First-principles data

According to r2SCAN+U, the lead cadmium plutonium oxide Pb2CdPuO6 (space group C2/m) has a n(Pu 6d) per atom summed over filled states of 1.7, a VBM-referenced center of mass of the occupied Pu 6d partial DOS of -4.13 eV, a n(Pu 5f) per atom summed over filled states of 4.7, a VBM-referenced center of mass of the occupied Pu 5f partial DOS of -1.89 eV, a n(O 2p) per atom summed over filled states of 4.7 and a VBM-referenced center of mass of the occupied O 2p partial DOS of -2.41 eV.

At the DFT (r2SCAN) level, the cesium potassium technetium oxide Cs3K2TcO6 (space group C2/m) shows a n(O 2p) per atom summed over filled states of 5.0 and a VBM-referenced center of mass of the occupied O 2p partial DOS of -1.48 eV.

At the DFT (r2SCAN) level, the Sc-Pd-In compound Sc2Pd3In5 (space group Cmc21) shows a n(Sc 3d) per atom summed over filled states of 1.7, a centroid of the occupied Sc 3d PDOS (E_F = 0) of -1.74 eV, a n(Pd 4d) per atom summed over filled states of 9.3, a centroid of the occupied Pd 4d PDOS (E_F = 0) of -3.44 eV, a n(In 5s) per atom summed over filled states of 1.1 and a centroid of the occupied In 5s PDOS (E_F = 0) of -5.91 eV.

According to DFT (r2SCAN), the La-Ni-Pd-Ga compound LaNiPdGa (space group P-6m2) has a n(Pd 4d) per atom summed over filled states of 9.2, a centroid of the occupied Pd 4d PDOS (E_F = 0) of -3.63 eV, a n(Ga 4s) per atom summed over filled states of 1.2, a centroid of the occupied Ga 4s PDOS (E_F = 0) of -6.98 eV, a n(Ga 4p) per atom summed over filled states of 2.3 and a centroid of the occupied Ga 4p PDOS (E_F = 0) of -2.82 eV.

At the DFT (r2SCAN) level, Cu2GdLaO2S2 (space group P4mm) shows a n(Gd 4f) per atom summed over filled states of 7.1, a VBM-referenced center of mass of the occupied Gd 4f partial DOS of -4.46 eV, a n(Cu 3d) per atom summed over filled states of 9.8, a VBM-referenced center of mass of the occupied Cu 3d partial DOS of -2.10 eV, a n(O 2p) per atom summed over filled states of 4.7 and a VBM-referenced center of mass of the occupied O 2p partial DOS of -3.59 eV.

According to r2SCAN+rVV10, CsNaMg2As2 (space group P4mm) has a n(Cs 5p) per atom summed over filled states of 6.0, a VBM-referenced center of mass of the occupied Cs 5p partial DOS of -8.99 eV, a n(As 4s) per atom summed over filled states of 1.8, a VBM-referenced center of mass of the occupied As 4s partial DOS of -9.61 eV, a n(As 4p) per atom summed over filled states of 4.9 and a VBM-referenced center of mass of the occupied As 4p partial DOS of -1.41 eV.

According to r2SCAN+rVV10, BrClS2 (space group P1) has a n(S 3p) per atom summed over filled states of 3.9, a n(Br 4p) per atom summed over filled states of 5.1, a VBM-referenced center of mass of the occupied Br 4p partial DOS of -1.79 eV, a n(Cl 3p) per atom summed over filled states of 5.2 and a VBM-referenced center of mass of the occupied Cl 3p partial DOS of -2.63 eV.

At the DFT (r2SCAN) level, the barium magnesium silicide BaMg3Si2 (space group C2/m) shows a n(Ba 5p) per atom summed over filled states of 6.0, a centroid of the occupied Ba 5p PDOS (E_F = 0) of -13.45 eV, a n(Si 3p) per atom summed over filled states of 4.3 and a centroid of the occupied Si 3p PDOS (E_F = 0) of -1.84 eV.

According to DFT (r2SCAN), the calcium magnesium palladium germanide CaMg2Pd2Ge2 (space group R-3m) has a n(Pd 4d) per atom summed over filled states of 9.5, a centroid of the occupied Pd 4d PDOS (E_F = 0) of -3.10 eV, a n(Ge 4s) per atom summed over filled states of 1.6, a centroid of the occupied Ge 4s PDOS (E_F = 0) of -8.50 eV, a n(Ge 4p) per atom summed over filled states of 3.7 and a centroid of the occupied Ge 4p PDOS (E_F = 0) of -2.44 eV.

According to r2SCAN+rVV10, the cesium gallium telluride Cs3GaTe3 (space group C2/m) has a n(Cs 5p) per atom summed over filled states of 6.0, a VBM-referenced center of mass of the occupied Cs 5p partial DOS of -8.39 eV, a n(Ga 4s) per atom summed over filled states of 1.1, a VBM-referenced center of mass of the occupied Ga 4s partial DOS of -6.25 eV, a n(Ga 4p) per atom summed over filled states of 1.9 and a n(Te 5s) per atom summed over filled states of 1.8.

According to DFT (r2SCAN), the nickel zinc arsenide Ni9ZnAs2 (space group I4/mmm) has a n(As 4p) per atom summed over filled states of 3.8 and a centroid of the occupied As 4p PDOS (E_F = 0) of -5.71 eV.

At the r2SCAN+rVV10 level, CLa6P2Se3 (space group C2/m) shows a n(La 5d) per atom summed over filled states of 1.9, a n(La 4f) per atom summed over filled states of 0.2, a centroid of the occupied La 4f PDOS (E_F = 0) of -2.28 eV, a n(C 2p) per atom summed over filled states of 3.2, a centroid of the occupied C 2p PDOS (E_F = 0) of -1.33 eV and a n(P 3p) per atom summed over filled states of 3.8.

At the r2SCAN+rVV10 level, C8H6BrN (space group P-1) shows a n(Br 4p) per atom summed over filled states of 5.0 and a VBM-referenced center of mass of the occupied Br 4p partial DOS of -1.95 eV.

At the DFT (r2SCAN) level, NbZn2 (space group P63/mmc) shows a n(Nb 4d) per atom summed over filled states of 4.8, a centroid of the occupied Nb 4d PDOS (E_F = 0) of -1.35 eV, a n(Zn 3d) per atom summed over filled states of 9.9 and a centroid of the occupied Zn 3d PDOS (E_F = 0) of -7.26 eV.

According to r2SCAN+rVV10, C16H24Cl4N2Pd (space group C2) has a n(C 2p) per atom summed over filled states of 2.9, a VBM-referenced center of mass of the occupied C 2p partial DOS of -4.91 eV, a n(Cl 3p) per atom summed over filled states of 5.5 and a VBM-referenced center of mass of the occupied Cl 3p partial DOS of -2.14 eV.

At the DFT (r2SCAN) level, the Mg-Ag-Ga compound Mg4Ag5Ga2 (space group P2/m) shows a n(Ag 4d) per atom summed over filled states of 9.9, a centroid of the occupied Ag 4d PDOS (E_F = 0) of -5.25 eV, a n(Ga 4s) per atom summed over filled states of 1.4, a centroid of the occupied Ga 4s PDOS (E_F = 0) of -6.59 eV, a n(Ga 4p) per atom summed over filled states of 3.0 and a centroid of the occupied Ga 4p PDOS (E_F = 0) of -3.44 eV.

According to r2SCAN+U+rVV10, the nickel palladium iodide NiPd2I6 (space group C2/m) has a n(Ni 3d) per atom summed over filled states of 8.4, a centroid of the occupied Ni 3d PDOS (E_F = 0) of -4.11 eV, a n(Pd 4d) per atom summed over filled states of 9.1, a centroid of the occupied Pd 4d PDOS (E_F = 0) of -2.73 eV, a n(I 5p) per atom summed over filled states of 5.2 and a centroid of the occupied I 5p PDOS (E_F = 0) of -2.93 eV.

At the DFT (r2SCAN) level, the Ni-Zn-Ga compound NiZnGa (space group Amm2) shows a n(Ga 4p) per atom summed over filled states of 2.6 and a centroid of the occupied Ga 4p PDOS (E_F = 0) of -3.79 eV.

At the DFT (r2SCAN) level, Rb3Nb3O6(BO3)2 (space group P31m) shows a n(Rb 4p) per atom summed over filled states of 6.0, a VBM-referenced center of mass of the occupied Rb 4p partial DOS of -8.42 eV, a n(Nb 4d) per atom summed over filled states of 2.6, a VBM-referenced center of mass of the occupied Nb 4d partial DOS of -3.48 eV, a n(B 2p) per atom summed over filled states of 1.1 and a VBM-referenced center of mass of the occupied B 2p partial DOS of -4.26 eV.

At the r2SCAN+rVV10 level, C32H40N2O4 (space group P1) shows a n(N 2p) per atom summed over filled states of 3.3 and a VBM-referenced center of mass of the occupied N 2p partial DOS of -4.84 eV.

According to r2SCAN+rVV10, the rubidium potassium gallium antimonide Rb2KGaSb2 (space group Ibam) has a n(Ga 4p) per atom summed over filled states of 2.0, a n(Sb 5s) per atom summed over filled states of 1.6, a VBM-referenced center of mass of the occupied Sb 5s partial DOS of -8.13 eV, a n(Sb 5p) per atom summed over filled states of 4.2 and a VBM-referenced center of mass of the occupied Sb 5p partial DOS of -1.14 eV.

According to DFT (r2SCAN), Hf3ZrRh4 (space group R-3m) has a n(Hf 5d) per atom summed over filled states of 2.8, a centroid of the occupied Hf 5d PDOS (E_F = 0) of -3.21 eV, a n(Zr 4d) per atom summed over filled states of 2.9, a centroid of the occupied Zr 4d PDOS (E_F = 0) of -2.50 eV, a n(Rh 4d) per atom summed over filled states of 8.3 and a centroid of the occupied Rh 4d PDOS (E_F = 0) of -3.29 eV.

According to r2SCAN+U, AlCoCu2O7Sr2 (space group Ima2) has a n(Cu 3d) per atom summed over filled states of 9.2, a VBM-referenced center of mass of the occupied Cu 3d partial DOS of -3.86 eV, a n(Co 3d) per atom summed over filled states of 6.9, a VBM-referenced center of mass of the occupied Co 3d partial DOS of -4.44 eV, a n(Al 3p) per atom summed over filled states of 0.7 and a VBM-referenced center of mass of the occupied Al 3p partial DOS of -4.48 eV.

At the DFT (r2SCAN) level, the terbium molybdenum selenide TbMo6Se8 (space group R-3) shows a n(Tb 5d) per atom summed over filled states of 1.8, a n(Mo 4d) per atom summed over filled states of 5.2, a centroid of the occupied Mo 4d PDOS (E_F = 0) of -2.46 eV, a n(Se 4p) per atom summed over filled states of 4.4 and a centroid of the occupied Se 4p PDOS (E_F = 0) of -3.58 eV.